Calculated properties

Sr-terminated strontium molybdate(IV) (001)/lead(001) interface / r²SCAN+rVV10 / interfacial cleavage energy 0.69 J m-2 / W_adh (upper limit 2 × metal surface energy) 0.69 J m-2 / wetting angle 62 °